Computed values

Formula & Space group & Method & Result \\
\hline
Na2CdSiO4 & Pc, monoclinic & r2SCAN meta-GGA & volume of the conventional unit cell (Z = 2) 219.5 Å³ \\
Rh2CdSn & Fm-3m, cubic & PET-MAD-S 1.6 (machine-learned potential) & unit cell volume 263.4 Å³; number of atoms in the cell 16 \\
KAuCl4 & I4/mcm, tetragonal & DFT (PBE) & cell volume (Z = 4) 754.6 Å³; volume per atom 31.44 Å³ \\
V15Al & Pm-3m & r2SCAN meta-GGA & unit cell volume 216.5 Å³; number of atoms in the cell 16; volume per atom 13.53 Å³ \\
GaInSe2 & R3m, rhombohedral & vdW-DF-cx & cell volume (hexagonal axes, 12 atoms) 299.1 Å³ \\
YNi2Zn4 & I4/mmm, tetragonal & WC & unit cell volume (14 atoms) 196.2 Å³ \\
NaLi2As & R3m, rhombohedral & HSE06 hybrid DFT & cell volume (hexagonal axes) 250.5 Å³; number of atoms in the cell 12; volume per atom 20.87 Å³ \\
BiScAlN3 & P3m1, trigonal & r2SCAN meta-GGA & volume of the conventional unit cell (6 atoms) 72.27 Å³ \\
TiTa2V2B6 & Cmmm & r2SCAN meta-GGA & volume of the unit cell (Z = 2) 213.6 Å³ \\
YbZn2Ga2 & I4/mmm & r2SCAN meta-GGA & conventional cell volume 181.8 Å³; number of formula units Z 2; volume per atom 18.18 Å³ \\
CsBe2Al7V2O18 & R-3m, rhombohedral & r2SCAN meta-GGA & cell volume V (hexagonal axes) 999.0 Å³; number of atoms in the cell 90 \\
KTlWO4 & P-1, triclinic & r²SCAN+rVV10 & unit cell volume 255.4 Å³; number of atoms in the cell 14; volume per atom 18.24 Å³ \\